compound  symmetry  functional  remark  net magnetic moment [μB per formula unit]
Cu2Fe3Pd4  C2/m  r²SCAN  -  10.77
O2STb2  P-3m1  r2SCAN+rVV10  4f moments left out  0.00
Br5Fr2Pd  P4/mmm  r2SCAN+rVV10  -  0.00
CuO4Pt  I41md  HSE06  -  3.0
Cu5Mo  R32  PBEsol  another spin order may be lower  1.02
AlBeCuS7Si2  P31  r²SCAN  -  0.00
CaO9Sr4  I4/mmm  HSE06  -  0.00
C2Fe2Na2O7  P-31c  PBE+U  another spin order may be lower  8.00
AsHfV  P4/nmm  r²SCAN  -  0.00
Cu2O4Th  I41/a  r²SCAN  -  0.00
Cl6HgKPd  C2  r2SCAN+rVV10  -  0.00
AuSe3V  Cmcm  r2SCAN+rVV10  -  0.00
Pd2MnSn  Fm-3m  AM05  -  4.10
Gd6N  P-31m  r²SCAN  -  0.00
BCsO2  Pnma  r2SCAN+rVV10  -  0.00
double perovskite Ba2MgMoO6  -  r2SCAN+rVV10  -  0.00
L12 FePt3  -  PBEsol  not the ground state  4.27
B3ClN4SSr3  Cmc21  r2SCAN+rVV10  -  0.00
Zr3TiO4S4  P4mm  HSE06  -  0.00
BLiO2  Aem2  r2SCAN+rVV10  -  0.00
sulvanite-type Cu3NbSe4  -  r²SCAN  -  0.00
MnSc4Si4  C2/m  PBE  -  0.00
InPt4Y  Cmc21  r²SCAN  -  0.00
Cl6Cs2InSb  Fm-3m  r2SCAN+rVV10  -  0.00
UWSi  Pnma  r²SCAN  -  1.63
PtSiV  F-43m  PBEsol  another spin order may be lower  0.99
As2O5  P41212  r2SCAN+rVV10  -  0.00
AsCNb2 MAX phase  -  r2SCAN+rVV10  -  0.00
defect chalcopyrite GeHg2Se4  I-4  PBE  -  0.00
CoSiY  P4/nmm  optPBE-vdW  -  0.25
Al4As7In4Sb  P2221  r2SCAN+rVV10  -  0.00
PbS3V  Cmc21  HSE06  another spin order may be lower  1.0